First-principles data

According to r2SCAN+rVV10, C14H14BrFO [P1, triclinic] has a bulk modulus B_0 of 13 GPa.
According to BEEF-vdW, RbAlSe2 [R-3m, rhombohedral] has a bulk modulus B_0 of 40 GPa.
According to PBEsol, Te [P3121, trigonal] (at p = 2 GPa) has a bulk modulus B_0 of 51 GPa. Measurements on Te (trigonal, P3121) at ambient pressure find a bulk modulus of 22 GPa.
At the r2SCAN+rVV10 level, Ag2HgSnSe2S2 [C2] shows a bulk modulus B_0 of 42 GPa.